Simulation summary

compound	space group	functional	result
ordered AlTeCl0.5Br0.5	Cm	r2SCAN+rVV10+SOC	unit cell volume (12 atoms) 383.3 Å³
Ni3Mg3As4	P-43m	DFT (PBE)	unit cell volume 191.6 Å³; number of formula units Z 1; volume per atom 19.16 Å³
C2H6Cd	P21/c	r2SCAN+D4+SOC	unit cell volume 364.9 Å³; number of atoms in the cell 36; volume per atom 10.14 Å³
NbZrPb2O6	P4/mmm	DFT (PBE)	unit cell volume (Z = 1) 142.2 Å³
CaC2-II	C2/c	DFT (r2SCAN)	unit cell volume (Z = 4) 193.9 Å³
Bi2Ca4O	Pnma	DFT (r2SCAN)	unit cell volume 742.0 Å³; number of atoms in the cell 28
Ni3CuCo16Ti4	P-43m	PET-OMat-S (machine-learned potential)	unit cell volume 286.6 Å³; number of formula units Z 1; volume per atom 11.94 Å³
SnSc2SiO7	Cm	DFT (PBE)	unit cell volume (22 atoms) 292.7 Å³; volume per atom 13.31 Å³
K2CeP2O8	I41/amd	hybrid DFT (HSE06)	unit cell volume 827.3 Å³; number of atoms in the cell 52
Mn2FeOF5	Pca21	r2SCAN+U	unit cell volume 434.5 Å³; number of formula units Z 4
HgCdSe2	P-4m2	DFT (LDA)	unit cell volume 111.0 Å³; number of formula units Z 1; volume per atom 27.76 Å³
Sn2CaCl6	P-31m	DFT (r2SCAN)	unit cell volume (Z = 1) 276.9 Å³; volume per atom 30.77 Å³